PtNi₉Ge₂ [No. 123] by DFT-r2SCAN -> bare conduction-electron plasma energy Ep 3.40 eV, minimum Drude plasma frequency over polarization directions 3.01 eV, lowest plasmon energy 17.11 eV, localized surface plasmon resonance quality factor −ε1/ε2 at 633 nm 0.53, solar absorptance at zero transmittance 31 %, visible transmittance T_vis at a film thickness of 10 nm 21 %
Al₉PtSr [No. 194] by DFT-r2SCAN -> bare conduction-electron plasma energy Ep 4.16 eV, minimum Drude plasma frequency over polarization directions 3.97 eV, lowest plasmon energy 14.85 eV, localized surface plasmon resonance quality factor −ε1/ε2 at 633 nm 0.22, solar absorptance at zero transmittance 33 %, visible transmittance T_vis at a film thickness of 10 nm 13 %
Ru₂Ta₄N [No. 227] by DFT-r2SCAN -> bare conduction-electron plasma energy Ep 2.03 eV, lowest plasmon energy 22.92 eV, solar absorptance at zero transmittance 40 %, visible transmittance T_vis at a film thickness of 10 nm 21 %, mean imaginary dielectric constant ε₂ due to interband transitions at wavelengths of 800 to 2500 nm 61
Ga₃InBa [No. 107] by DFT-r2SCAN -> bare conduction-electron plasma energy Ep 4.94 eV, minimum Drude plasma frequency over polarization directions 3.62 eV, lowest plasmon energy 11.43 eV, localized surface plasmon resonance quality factor −ε1/ε2 at 633 nm 0.09, solar absorptance at zero transmittance 38 %, visible transmittance T_vis at a film thickness of 10 nm 19 %
Zr5Ni4P4 [I4/m] by DFT-r2SCAN -> bare conduction-electron plasma energy Ep 2.88 eV, minimum Drude plasma frequency over polarization directions 2.53 eV, lowest plasmon energy 19.57 eV, solar absorptance at zero transmittance 47 %, visible transmittance T_vis at a film thickness of 10 nm 29 %, spectral width of the hyperbolic regime 0.00 eV
ZrTiAs [I4/mmm] by DFT-r2SCAN -> bare conduction-electron plasma energy Ep 3.58 eV, minimum Drude plasma frequency over polarization directions 2.03 eV, lowest plasmon energy 19.09 eV, solar absorptance at zero transmittance 44 %, visible transmittance T_vis at a film thickness of 10 nm 25 %, spectral width of the hyperbolic regime 0.00 eV
Sr3Au2Sn3 [Cmcm] by DFT-r2SCAN -> bare conduction-electron plasma energy Ep 3.02 eV, minimum Drude plasma frequency over polarization directions 2.49 eV, lowest plasmon energy 11.69 eV, solar absorptance at zero transmittance 51 %, visible transmittance T_vis at a film thickness of 10 nm 25 %, spectral width of the hyperbolic regime 0.00 eV
MgZr5In4 [P4/mmm] by DFT-r2SCAN -> bare conduction-electron plasma energy Ep 4.19 eV, minimum Drude plasma frequency over polarization directions 2.66 eV, lowest plasmon energy 14.27 eV, solar absorptance at zero transmittance 46 %, visible transmittance T_vis at a film thickness of 10 nm 29 %, spectral width of the hyperbolic regime 0.00 eV
Al₃Ga₂Zn₂ [No. 12] by DFT-r2SCAN -> bare conduction-electron plasma energy Ep 10.74 eV, minimum Drude plasma frequency over polarization directions 10.29 eV, lowest plasmon energy 14.61 eV, localized surface plasmon resonance quality factor −ε1/ε2 at 633 nm 1.7, solar absorptance at zero transmittance 10 %, visible transmittance T_vis at a film thickness of 10 nm 8 %
La2Ga2Se [R-3m] by r²SCAN+rVV10 -> bare conduction-electron plasma energy Ep 2.70 eV, minimum Drude plasma frequency over polarization directions 2.47 eV, lowest plasmon energy 12.72 eV, solar absorptance at zero transmittance 55 %, visible transmittance T_vis at a film thickness of 10 nm 31 %, spectral width of the hyperbolic regime 0.00 eV
Pd₂Ca₅Sb [No. 140] by DFT-r2SCAN -> bare conduction-electron plasma energy Ep 2.29 eV, minimum Drude plasma frequency over polarization directions 1.88 eV, lowest plasmon energy 10.68 eV, solar absorptance at zero transmittance 52 %, visible transmittance T_vis at a film thickness of 10 nm 45 %, spectral width of the hyperbolic regime 0.00 eV
AuIr₃La₂Si₄ [No. 115] by DFT-r2SCAN -> bare conduction-electron plasma energy Ep 4.14 eV, minimum Drude plasma frequency over polarization directions 2.02 eV, lowest plasmon energy 16.14 eV, localized surface plasmon resonance quality factor −ε1/ε2 at 633 nm 0.30, solar absorptance at zero transmittance 42 %, visible transmittance T_vis at a film thickness of 10 nm 40 %